Task: estimate the HSE06 result for Al5Zn (P-6m2).
Answer: computed Eg 0.0 eV

Q: What does HSE06 give for Rb2CuHCl6 (I4/mmm)?
A: The computed Eg is 1.8 eV.

Task: estimate the HSE06 result for Ba3As2 (P-3m1).
Answer: computed Eg 0.8 eV

Q: What does HSE06+D3(BJ) give for HfTiPtSe6 (P3m1)?
A: The computed Eg is 0.0 eV.

Q: What does vdW-DF2 give for alpha-P4S3?
A: The computed Eg is 2.5 eV.

Task: estimate the GW (G0W0@r2SCAN) result for BeSiP2 (I-42d).
Answer: computed Eg 2.1 eV

Q: What does HSEsol+SOC give for WIr2Al8(001) (Immm) (16.5 Å thick)?
A: The computed Eg is 0.0 eV.

Task: estimate the HSE06 result for Cs2Au2UTe4 (C2/m).
Answer: computed Eg 1.4 eV

Q: What does HSE06 give for CaEuV2O8 (I-4m2)?
A: The computed Eg is 0.0 eV.

Q: What does r2SCAN give for Mg3Au4Zn (P4/mmm)?
A: The computed Eg is 0.0 eV.

Q: What does HLE17 give for Ca2BiAs(110) (P4/mmm) (12.5 Å thick)?
A: The computed Eg is 0.0 eV.

Q: What does r2SCAN give for EuSi(PO4)2 (C2/m)?
A: The computed Eg is 1.4 eV.

Q: What does r2SCAN give for La2Rh2H5 (Imma)?
A: The computed Eg is 0.0 eV.

Q: What does r2SCAN give for CaMg2NBi (P4/mmm)?
A: The computed Eg is 0.0 eV.

Q: What does DD-r2SCANH give for Ta2O5 (C2/m) (-2.4% [100] uniaxial strain)?
A: The computed Eg is 5.7 eV.
When unstrained Ta2O5 (phase not stated) is measured, the band gap is 3.85 eV (crystalline).

Task: estimate the HSE06 result for Sn5S2Br6 (C2/m).
Answer: computed Eg 2.0 eV

Q: What does HSE06 give for La2HgOsO8 (C2/m)?
A: The computed Eg is 1.9 eV.

Task: estimate the HSE06 result for a two-dimensional crystal of Ge3S2I2 (C2/m) (1-layer).
Answer: computed Eg 1.7 eV

Q: What does HSE06 give for IrAl5 (I4/mcm)?
A: The computed Eg is 0.0 eV.

Q: What does HSE06 give for wurtzite BeO (shear strain of +5.4% between the [0001] and [1-100] directions)?
A: The computed Eg is 9.4 eV.
As measured, unstrained BeO (P63mc) has a band gap of 10.59 eV (ground-state structure, not zinc-blende).

Q: What does r2SCAN0 give for vysotskite (PdS) (P42/m)?
A: The computed Eg is 1.6 eV.
Experimentally, PdS (P42/m) has a band gap of 1.6 eV.

Q: What does HSE06 give for CuRh3O6 (R3)?
A: The computed Eg is 0.8 eV.

Q: What does PBEsol+DMFT give for MnCuCo4Sn2 (P4/mmm) (1/1 superlattice)?
A: The computed Eg is 0.0 eV.

Q: What does r2SCAN give for LaMg3Ga2 (C2/m)?
A: The computed Eg is 0.0 eV.

Task: estimate the HSE06 result for Au3CuIn(100) (Pmmn) (8.3 Å thick).
Answer: computed Eg 0.0 eV

Q: What does r2SCAN give for SrMg11Al (C2/m)?
A: The computed Eg is 0.0 eV.

Task: estimate the HSE06 result for Pt3Ag2 (R-3m).
Answer: computed Eg 0.0 eV

Task: estimate the MS1 result for HfNb2N (P4/nmm).
Answer: computed Eg 0.0 eV

Q: What does r2SCAN+rVV10 give for KTlAl2Br8 (R-3)?
A: The computed Eg is 4.9 eV.

Q: What does HSE06 give for MoRuIrO6 (P3m1) (-0.5% (0001) biaxial strain)?
A: The computed Eg is 0.0 eV.

Q: What does r2SCAN give for CaMg3Ag2 (P6/mmm)?
A: The computed Eg is 0.0 eV.

Q: What does r2SCAN give for Mn3Pt4Au (Pmmm)?
A: The computed Eg is 0.0 eV.